Computed values

- cubic HfN(100)/tetragonal Cs2HgO2(001) interface: r²SCAN+rVV10 smallest cross-interface atomic separation 1.84 Å, interfacial dipole energy -0.248 eV
- hexagonal MoN(10-10)/tetragonal PrSF(001) interface: r²SCAN+rVV10 smallest cross-interface atomic separation 2.52 Å, interfacial dipole energy -0.482 eV
- tetragonal Hf5Te4(110)/tetragonal SrMoO4(001) interface: r²SCAN+rVV10 smallest cross-interface atomic separation 1.98 Å, interfacial dipole energy -0.04 eV
- α-Al(100)/trigonal SrMg2Sb2(10-11) interface: r²SCAN+rVV10 smallest cross-interface atomic separation 2.88 Å, interfacial dipole energy 0.840 eV
- tetragonal MnAl(001)/bcc V(100) interface: r²SCAN+rVV10 smallest cross-interface atomic separation 2.28 Å
- monoclinic CaGa4O7(110)/cubic Si(100) interface: r²SCAN+rVV10 smallest cross-interface atomic separation 1.71 Å, interfacial dipole energy -1.10 eV
- δ-Ni2Si(101)/trigonal CaZn2As2(0001) interface: r²SCAN+rVV10 smallest cross-interface atomic separation 2.34 Å, interfacial dipole energy 0.837 eV
- cubic TiC(100)/rhombohedral La2GeI2(0001) interface: r²SCAN+rVV10 smallest cross-interface atomic separation 3.34 Å, interfacial dipole energy 0.0923 eV
- C15 YRh2(110)/monoclinic ZrSe3(001) interface: r²SCAN+rVV10 smallest cross-interface atomic separation 2.54 Å, interfacial dipole energy -0.802 eV
- α-W(111)/rhombohedral SnSb2Te4(0001) interface: r²SCAN+rVV10 smallest cross-interface atomic separation 2.74 Å, interfacial dipole energy 0.07 eV
- tetragonal HfO2(100)/trigonal GeO2(10-11) interface: r²SCAN+rVV10 smallest cross-interface atomic separation 1.75 Å, interfacial dipole energy -1.74 eV
- tetragonal MoO2(101)/rhombohedral GeSb2Te4(0001) interface: r²SCAN+rVV10 smallest cross-interface atomic separation 2.80 Å
- hexagonal MoN(10-10)/cubic Ca(100) interface: r²SCAN+rVV10 smallest cross-interface atomic separation 2.42 Å, Φ(MoN) − Φ(Ca) 1.95 eV
- MAX-phase Zr2InN(0001)/monoclinic LuTaO4(010) interface: r²SCAN+rVV10 smallest cross-interface atomic separation 2.06 Å, interfacial dipole energy 0.42 eV
- Fm-3m Ir(110) on P21/c Bi2O3(10-1): r²SCAN+rVV10 smallest cross-interface atomic separation 2.00 Å, interfacial dipole energy 1.39 eV
- zircon-type TaBO4(110)/monoclinic ZnSiO3(100) interface: r²SCAN+rVV10 smallest cross-interface atomic separation 2.00 Å
- tetragonal TiAlN2(001) [rock salt (100)]/α-SrTa2O6(100) interface: r²SCAN+rVV10 smallest cross-interface atomic separation 1.83 Å, interfacial dipole energy -0.25 eV
- tetragonal TiAlN2(001) [rock salt (100)]/tetragonal AlInAs2(001) [zincblende (100)] interface: r²SCAN+rVV10 smallest cross-interface atomic separation 2.62 Å, interfacial dipole energy -2.42 eV
- Fm-3m Cu(100) on Fd-3m ZnAl2O4(100): r²SCAN+rVV10 smallest cross-interface atomic separation 1.96 Å, interfacial dipole energy -1.15 eV
- cubic NiAl(111)/trigonal La2O2S(0001) interface: r²SCAN+rVV10 smallest cross-interface atomic separation 1.83 Å, interfacial dipole energy 2.28 eV
- SiO2(100) (P41212)/cubic BaSnO3(110) interface: r²SCAN+rVV10 smallest cross-interface atomic separation 1.62 Å, interfacial dipole energy 1.77 eV
- P42/mnm TaO2(100) on C2/c Nb2O5(100): r²SCAN+rVV10 smallest cross-interface atomic separation 2.00 Å, interfacial dipole energy -0.261 eV
- hexagonal PtSb(10-10)/tetragonal Cu2ZnSiTe4(001) interface: r²SCAN+rVV10 smallest cross-interface atomic separation 2.61 Å, interfacial dipole energy 0.12 eV
- tetragonal Bi2OS2(001)/rhombohedral Ba2BiSbO6(01-12) interface: r²SCAN+rVV10 smallest cross-interface atomic separation 2.36 Å
- hexagonal YCu5(0001)/corundum-type Mg4Nb2O9(0001) interface: r²SCAN+rVV10 smallest cross-interface atomic separation 2.40 Å, interfacial dipole energy 2.50 eV
- Fm-3m Fe3Al(110) on Cmcm BaPdS2(110): r²SCAN+rVV10 smallest cross-interface atomic separation 2.22 Å, interfacial dipole energy 1.83 eV
- rhombohedral PdCoO2(01-12)/SnSe(100) (Pnma) interface: r²SCAN+rVV10 smallest cross-interface atomic separation 2.27 Å, interfacial dipole energy 0.70 eV
- tetragonal ZrAl3(001)/cubic BaSnO3(100) interface, coincidence cell 3: r²SCAN+rVV10 smallest cross-interface atomic separation 1.78 Å, interfacial dipole energy 0.383 eV
- cubic VN(100)/cubic Cs2TeCl6(100) interface: r²SCAN+rVV10 smallest cross-interface atomic separation 2.80 Å, interfacial dipole energy 0.755 eV
- I4/mmm WSi2(001) on P-3m1 HfS2(0001): r²SCAN+rVV10 smallest cross-interface atomic separation 2.22 Å, interfacial dipole energy -0.52 eV
- Cmcm TiSi2(010) on F-43m BP(110): r²SCAN+rVV10 smallest cross-interface atomic separation 2.14 Å, interfacial dipole energy -1.41 eV
- orthorhombic HfSi2(010)/cubic Ge(100) interface: r²SCAN+rVV10 smallest cross-interface atomic separation 2.69 Å